DFT results

crystal	symmetry	system	theory	remark	result
orthorhombic Al₂Mo₃O₁₂	-	Nb incorporated on the Mo sublattice (Nb_Mo), on the 8d position, fractional coordinates 0.15, 0.1, 0.38	r2SCAN with HSE06 band edges	-	no. of unpaired electrons for defect charge +2 1; no. of unpaired electrons for defect charge +1 0.00; no. of unpaired electrons for defect charge 0 1; no. of unpaired electrons for defect charge -1 0.00
PdB2O4	I-42d	Ge on B's site, site 8d at 1.0 0.25 0.12	r2SCAN with HSE06 band edges	further charges may be stable	no. of unpaired electrons for defect charge +1 0.00; no. of unpaired electrons for defect charge 0 1
tetragonal YNbO₄	No. 88	Co incorporated on the Nb sublattice (Co_Nb)	r2SCAN with HSE06 band edges	further charges may be stable	no. of unpaired electrons for defect charge +3 3; no. of unpaired electrons for defect charge +2 0.00; no. of unpaired electrons for defect charge 0 4; no. of unpaired electrons for defect charge -1 5; no. of unpaired electrons for defect charge -2 4; no. of unpaired electrons for defect charge -3 3
SrLaSbTe	No. 160	C incorporated on the Sb sublattice (C_Sb)	r2SCAN+rVV10 with HSE06 band edges	further charges may be stable	no. of unpaired electrons for defect charge 0 1; no. of unpaired electrons for defect charge -1 0.00